Calculated properties

Formula	Space group	Theory	Remark	Result
rhombohedral Ca4As2BrI	No. 166	DFT-PBEsol	doubtful: it relaxed to a cell whose proportions differ from the given one's by over 8%	unit cell volume (hexagonal axes) 685.6 Å³; number of atoms in the cell 24; volume per atom 28.57 Å³
orthorhombic Co2PtPd intermetallic	No. 47	SevenNet-0 (machine-learned potential)	-	unit cell volume (Z = 1) 53.91 Å³
monoclinic Ag4In5 intermetallic	No. 12	DFT-r2SCAN	-	unit-cell volume 397.4 Å³; number of atoms in the cell 18
trigonal lutetium zinc oxide Lu2ZnO4	No. 164	DFT-r2SCAN	-	cell volume V (Z = 2) 189.3 Å³
wurtzite SiGe	P63mc	GFN1-xTB (tight binding)	-	unit-cell volume (4 atoms) 92.63 Å³
K2TaNbS6	Fm-3m	PET-MAD-S 1.6+D3(BJ) (machine-learned potential)	-	unit cell volume 902.8 Å³; number of formula units Z 4; volume per atom 22.57 Å³
TiMo7	P4/mmm	SevenNet-0 (machine-learned potential)	-	unit cell volume 127.0 Å³; number of atoms in the cell 8
tetragonal RuRh4Al5 intermetallic	No. 123	r2SCAN+rVV10	-	unit cell volume 131.3 Å³; number of formula units Z 1; volume per atom 13.13 Å³
CrSI	Pmmn	r2SCAN+rVV10	-	unit cell volume (6 atoms) 153.7 Å³
BaScRhO6	P-31c	DFT-r2SCAN	-	volume of the conventional unit cell (18 atoms) 279.1 Å³
Zr2PdCu	P4/mmm	DFT-PBEsol	-	unit-cell volume 69.70 Å³; number of atoms in the cell 4
rhombohedral Pb5S3Se2	No. 166	DFT-PBEsol	-	volume of the unit cell (hexagonal axes) 802.3 Å³; number of formula units Z 3
orthorhombic calcium strontium hafnium oxide CaSrHf2O6	No. 38	DFT-PBE	-	unit cell volume 285.5 Å³; number of formula units Z 2
Sn3S2Se2Te2	P3m1	r2SCAN+D3(BJ)	doubtful	unit-cell volume 244.5 Å³; number of atoms in the cell 9
HfTi2N3	P-3m1	PET-MAD-S 1.6 (machine-learned potential)	-	volume of the conventional unit cell 61.71 Å³; number of formula units Z 1
rhombohedral gallium scandium aluminum oxide GaScAl2O6	No. 146	MACE-MPA-0 (machine-learned potential)	-	cell volume V (hexagonal axes, 30 atoms) 294.3 Å³
orthorhombic cesium mercury palladium fluoride CsHgPdF5	No. 74	DFT-r2SCAN	-	cell volume 590.1 Å³; number of atoms in the cell 32; volume per atom 18.44 Å³
cubic ScRh2Sn intermetallic	No. 225	DFT-r2SCAN	-	cell volume 263.0 Å³; number of formula units Z 4
tetragonal magnesium gold zinc selenide MgAuZn2Se4	No. 121	DFT-PBEsol	-	volume of the unit cell (16 atoms) 381.2 Å³
B2NAs	P-6m2	rev-vdW-DF2	-	conventional cell volume 53.86 Å³; number of formula units Z 1
HfSeS	P2/m	r2SCAN+rVV10	-	unit cell volume 143.3 Å³; number of formula units Z 2
triclinic magnesium titanium vanadium oxide MgTi3V5O16	No. 1	r2SCAN+U	-	unit cell volume 274.5 Å³; number of formula units Z 1
orthorhombic tungsten iridium oxide WIrO4	No. 65	DFT-PBEsol	-	unit cell volume (Z = 2) 131.9 Å³
orthorhombic Cd2OS	No. 59	MACE-MPA-0 (machine-learned potential)	-	cell volume 143.8 Å³; number of formula units Z 2
tetragonal RbAgPo	No. 129	DFT-r2SCAN	-	unit-cell volume 212.8 Å³; number of formula units Z 2; volume per atom 35.46 Å³
cubic strontium calcium gold arsenide SrCaAuAs	No. 216	DFT-r2SCAN	-	cell volume V 410.7 Å³; number of atoms in the cell 16; volume per atom 25.67 Å³
rhombohedral Ge5Si4C	No. 160	DFT-r2SCAN	-	unit cell volume (hexagonal axes) 582.9 Å³; number of formula units Z 3; volume per atom 19.43 Å³
orthorhombic La2Zn4AlGa3 intermetallic	No. 21	r2SCAN+SOC	-	unit cell volume 390.7 Å³; number of formula units Z 2; volume per atom 19.54 Å³
trigonal SnAl2 intermetallic	No. 164	PBE+D3(BJ)	-	unit-cell volume 59.78 Å³; number of atoms in the cell 3
AuCd-type NbPt	-	DFT-HSE06	-	volume of the unit cell 64.08 Å³; number of atoms in the cell 4; volume per atom 16.02 Å³
chalcopyrite AgAlSe2	-	DFT-PBE	-	unit cell volume 404.4 Å³; number of formula units Z 4
tetragonal platinum germanide PtGe	No. 129	r2SCAN+rVV10	-	unit cell volume 63.40 Å³; number of atoms in the cell 4